aluminum nitride (AlN) (space group No. 187), isolated sheet, 1 layer / rVV10 / energy of cleavage: 0.52 J m⁻²
P-copper tungsten sulfide, isolated sheet, 2 layers / PET-OMAD-S+D3(BJ) (machine-learned potential) / energy of cleavage: 0.59 J m⁻²
Pt2STe (space group No. 160), isolated sheet, 2 layers / PBE+D3(BJ) / energy of cleavage: 0.97 J m⁻²
TaS2 (space group R-3m), sheet, 2 layers / PBE+D3(BJ) / energy of cleavage: 0.61 J m⁻²
arsenic triselenide (As2Se3) (space group No. 12), isolated sheet, 1 layer / PBE+D3(BJ) / energy of cleavage: 0.50 J m⁻²
Ga2SeS (space group P3m1), sheet, 2 layers / r²SCAN+D3(BJ) / energy of cleavage: 0.27 J m⁻²
Ga2TeSe (space group No. 164), isolated sheet, 3 layers / revPBE+D3(BJ) / energy of cleavage: 0.49 J m⁻²
ScGeBiTe4 (space group No. 160), isolated sheet, 1 layer / LDA / energy of cleavage: 0.35 J m⁻²
Sb2SeTe2 (space group No. 166), isolated sheet, 1 layer / LDA / energy of cleavage: 0.42 J m⁻²
InGaSeTe (space group No. 156), isolated sheet, 1 layer / PBE+D3(BJ) / energy of cleavage: 0.43 J m⁻²
BiSbSe3 (space group No. 160), isolated sheet, 2 layers / PBE+D3(BJ) / energy of cleavage: 0.41 J m⁻²
In2SeS (space group No. 160), isolated sheet, 4 layers / PET-OMAD-S+D3(BJ) (machine-learned potential) / energy of cleavage: 0.50 J m⁻²